Calculations on the thallium nickel iron telluride Tl2Ni3Fe3Te6 (space group P1) with r2SCAN yield a unit-cell volume of 336.0 Å³, a number of formula units Z of 1 and a volume per atom of 24.00 Å³.

With r2SCAN, we obtain for the barium palladium aluminum silicide BaPd4Al2Si2 (space group P4/mmm) a conventional cell volume (Z = 1) of 155.9 Å³.

Calculations on Mg2GeO4 (magnesium orthogermanate) (space group I4/mmm) with r2SCAN yield a unit cell volume of 143.7 Å³ and a number of atoms in the cell of 14.

Calculations on Al2Ga3As3P2 (space group Cm) with r2SCAN yield a unit cell volume of 435.9 Å³, a number of formula units Z of 2 and a volume per atom of 21.80 Å³.

Calculations on CSi9 (space group I-4) with MS1 yield a unit cell volume of 354.4 Å³ and a number of formula units Z of 2.

With HSE06, we obtain for Ba4GeTeIBr (space group P2/m) a volume of the unit cell (8 atoms) of 344.9 Å³ and a volume per atom of 43.11 Å³.

Calculations on InBAs2 (space group R3m) with LDA yield a conventional cell volume (hexagonal axes, 12 atoms) of 239.4 Å³.

Calculations on the lutetium bismuth oxide LuBiO4 (space group P2/m) with r2SCAN+rVV10 yield a unit cell volume (6 atoms) of 88.08 Å³.

Calculations on AgHg2InTe4 (space group I-42m) with MS0 yield a unit cell volume of 540.3 Å³ and a number of atoms in the cell of 16.

Calculations on BaSrTi2O6 (BST 50/50) (space group Fm-3m) with LDA yield a unit-cell volume of 477.9 Å³ and a number of atoms in the cell of 40.

Calculations on Cr3Ir (space group Pm-3n) with rMS-RPBEl yield a unit cell volume of 97.07 Å³ and a number of atoms in the cell of 8.

With PET-OMAD-S+D3(BJ) (machine-learned potential), we obtain for YAsS4 (space group P-1) a volume of the unit cell of 265.4 Å³ and a number of formula units Z of 2.